InAs$_{1-x}$Sb$_{x}$ (x = 0.1875)–In$_{0.1875}$Al$_{0.8125}$As$_{0.5}$Sb$_{0.5}$ heterointerface grown on In$_{0.75}$Al$_{0.25}$As(001) by HSE06 + spin-orbit coupling → CBM of In$_{0.1875}$Al$_{0.8125}$As$_{0.5}$Sb$_{0.5}$ relative to InAs$_{0.8125}$Sb$_{0.1875}$ 1.13 eV, VBM of InAs$_{0.8125}$Sb$_{0.1875}$ relative to In$_{0.1875}$Al$_{0.8125}$As$_{0.5}$Sb$_{0.5}$ 0.313 eV, theoretical E$_{g}$(InAs$_{0.8125}$Sb$_{0.1875}$) 0.111 eV, theoretical E$_{g}$(In$_{0.1875}$Al$_{0.8125}$As$_{0.5}$Sb$_{0.5}$) 1.55 eV
GaSb–InAs$_{1-x}$Sb$_{x}$ (x = 0.4375) heterointerface grown on GaSb(001) by HSE06 + spin-orbit coupling (remark: a layer has next to no gap) → CBM of InAs$_{0.5625}$Sb$_{0.4375}$ relative to GaSb -0.681 eV, VBM of GaSb relative to InAs$_{0.5625}$Sb$_{0.4375}$ 0.131 eV, theoretical E$_{g}$(GaSb) 0.589 eV, theoretical E$_{g}$(InAs$_{0.5625}$Sb$_{0.4375}$) 0.039 eV
Si$_{1-x}$Ge$_{x}$ (x = 0.4375)–Si heterointerface grown on Si$_{0.75}$Ge$_{0.25}$(001) by HSE06 + spin-orbit coupling → CBM of Si relative to Si$_{0.5625}$Ge$_{0.4375}$ -0.307 eV, VBM of Si$_{0.5625}$Ge$_{0.4375}$ relative to Si 0.333 eV, theoretical E$_{g}$(Si$_{0.5625}$Ge$_{0.4375}$) 0.936 eV, theoretical E$_{g}$(Si) 0.961 eV
In$_{x}$Ga$_{1-x}$P (x = 0.25)–Al$_{x}$Ga$_{1-x}$As (x = 0.0625) heterointerface grown on In$_{0.25}$Ga$_{0.75}$P(110) by HSE06 + spin-orbit coupling → CBM of Al$_{0.0625}$Ga$_{0.9375}$As relative to In$_{0.25}$Ga$_{0.75}$P -0.135 eV, VBM of In$_{0.25}$Ga$_{0.75}$P relative to Al$_{0.0625}$Ga$_{0.9375}$As -0.563 eV, theoretical E$_{g}$(In$_{0.25}$Ga$_{0.75}$P) 2.178 eV, theoretical E$_{g}$(Al$_{0.0625}$Ga$_{0.9375}$As) 1.480 eV
InAs$_{1-x}$P$_{x}$ (x = 0.8125)–InAs heterointerface grown on InP(001) by HSE06 + spin-orbit coupling → CBM of InAs relative to InAs$_{0.1875}$P$_{0.8125}$ -0.386 eV, VBM of InAs$_{0.1875}$P$_{0.8125}$ relative to InAs -0.462 eV, theoretical E$_{g}$(InAs$_{0.1875}$P$_{0.8125}$) 1.166 eV, theoretical E$_{g}$(InAs) 0.319 eV
Sr0.5Pb0.5HfO3/BiYO3 on La0.5Y0.5LuO3(001) by a dielectric-dependent hybrid + spin-orbit coupling (remark: this method failed a lab check: barrier for electrons) → CBM of BiYO$_{3}$ relative to Sr$_{0.5}$Pb$_{0.5}$HfO$_{3}$ -0.455 eV
AgTaO$_{3}$–CaHfO$_{3}$ heterointerface grown on SrTiO$_{3}$(001) by a dielectric-dependent hybrid + spin-orbit coupling (remark: this method failed a lab check: barrier for electrons) → CBM of CaHfO$_{3}$ relative to AgTaO$_{3}$ 2.540 eV
AlAs0.5625Sb0.4375/In0.3125Al0.375Ga0.3125As0.6875Sb0.3125 on AlAs0.5625Sb0.4375(001) by HSE06 + spin-orbit coupling → CBM of In$_{0.3125}$Al$_{0.375}$Ga$_{0.3125}$As$_{0.6875}$Sb$_{0.3125}$ relative to AlAs$_{0.5625}$Sb$_{0.4375}$ -0.322 eV, VBM of AlAs$_{0.5625}$Sb$_{0.4375}$ relative to In$_{0.3125}$Al$_{0.375}$Ga$_{0.3125}$As$_{0.6875}$Sb$_{0.3125}$ -0.266 eV, theoretical E$_{g}$(AlAs$_{0.5625}$Sb$_{0.4375}$) 1.554 eV, theoretical E$_{g}$(In$_{0.3125}$Al$_{0.375}$Ga$_{0.3125}$As$_{0.6875}$Sb$_{0.3125}$) 0.965 eV
Cd$_{x}$Zn$_{1-x}$O (x = 0.125)–ZnO heterointerface grown on ZnO(10$\bar{1}$0) by HSE06 + spin-orbit coupling → CBM of ZnO relative to Cd$_{0.125}$Zn$_{0.875}$O 0.269 eV, theoretical E$_{g}$(Cd$_{0.125}$Zn$_{0.875}$O) 2.148 eV, theoretical E$_{g}$(ZnO) 2.471 eV
Si–Si$_{1-x}$Ge$_{x}$ (x = 0.65625) heterointerface grown on Si$_{0.5}$Ge$_{0.5}$(001) by HSE06 + spin-orbit coupling → CBM of Si$_{0.34375}$Ge$_{0.65625}$ relative to Si 0.548 eV, VBM of Si relative to Si$_{0.34375}$Ge$_{0.65625}$ -0.430 eV, theoretical E$_{g}$(Si) 0.793 eV, theoretical E$_{g}$(Si$_{0.34375}$Ge$_{0.65625}$) 0.911 eV
Sr$_{x}$Ca$_{1-x}$ZrO$_{3}$ (x = 0.5)–Sr$_{x}$Ca$_{1-x}$SnO$_{3}$ (x = 0.5) heterointerface grown on Ba$_{0.5}$Pb$_{0.5}$TiO$_{3}$(001) by a dielectric-dependent hybrid + spin-orbit coupling (remark: this method failed a lab check: barrier for electrons) → CBM of Sr$_{0.5}$Ca$_{0.5}$SnO$_{3}$ relative to Sr$_{0.5}$Ca$_{0.5}$ZrO$_{3}$ -1.445 eV
Si0.9375Sn0.0625/Si0.5625Ge0.4375 on Si0.75Ge0.25(001) by HSE06 + spin-orbit coupling → CBM of Si$_{0.5625}$Ge$_{0.4375}$ relative to Si$_{0.9375}$Sn$_{0.0625}$ 0.171 eV, VBM of Si$_{0.9375}$Sn$_{0.0625}$ relative to Si$_{0.5625}$Ge$_{0.4375}$ -0.203 eV, theoretical E$_{g}$(Si$_{0.9375}$Sn$_{0.0625}$) 0.967 eV, theoretical E$_{g}$(Si$_{0.5625}$Ge$_{0.4375}$) 0.936 eV
Ba0.5Pb0.5SnO3/BaTiO3 on KTaO3(001) by a dielectric-dependent hybrid + spin-orbit coupling (remark: this method failed a lab check: barrier for electrons) → CBM of BaTiO$_{3}$ relative to Ba$_{0.5}$Pb$_{0.5}$SnO$_{3}$ 0.004 eV
In$_{x}$Ga$_{1-x}$P (x = 0.4375)–GaAs$_{1-x}$P$_{x}$ (x = 0.3125) heterointerface grown on GaAs(001) by HSE06 + spin-orbit coupling → CBM of GaAs$_{0.6875}$P$_{0.3125}$ relative to In$_{0.4375}$Ga$_{0.5625}$P -0.029 eV, VBM of In$_{0.4375}$Ga$_{0.5625}$P relative to GaAs$_{0.6875}$P$_{0.3125}$ -0.376 eV, theoretical E$_{g}$(In$_{0.4375}$Ga$_{0.5625}$P) 1.955 eV, theoretical E$_{g}$(GaAs$_{0.6875}$P$_{0.3125}$) 1.550 eV
Hg$_{x}$Mg$_{1-x}$Se (x = 0.25)–Zn$_{x}$Cd$_{1-x}$S (x = 0.0625) heterointerface grown on InP(001) by HSE06 + spin-orbit coupling → CBM of Zn$_{0.0625}$Cd$_{0.9375}$S relative to Hg$_{0.25}$Mg$_{0.75}$Se -0.280 eV, VBM of Hg$_{0.25}$Mg$_{0.75}$Se relative to Zn$_{0.0625}$Cd$_{0.9375}$S 0.219 eV, theoretical E$_{g}$(Hg$_{0.25}$Mg$_{0.75}$Se) 2.165 eV, theoretical E$_{g}$(Zn$_{0.0625}$Cd$_{0.9375}$S) 2.104 eV
In0.4375Ga0.5625As0.125P0.875/AlAs on In0.375Ga0.625P(001) by HSE06 + spin-orbit coupling → CBM of AlAs relative to In$_{0.4375}$Ga$_{0.5625}$As$_{0.125}$P$_{0.875}$ -0.105 eV, VBM of In$_{0.4375}$Ga$_{0.5625}$As$_{0.125}$P$_{0.875}$ relative to AlAs 0.165 eV, theoretical E$_{g}$(In$_{0.4375}$Ga$_{0.5625}$As$_{0.125}$P$_{0.875}$) 1.839 eV, theoretical E$_{g}$(AlAs) 1.899 eV